Calculated properties

Q: What does DFT (LDA) give for AcOCl in P4/nmm?
A: The unit cell volume is 121.3 Å³ and the number of formula units Z is 2.

Task: estimate the r2SCAN+rVV10 result for PbCl2 in Fm-3m.
Answer: unit cell volume (12 atoms) 337.2 Å³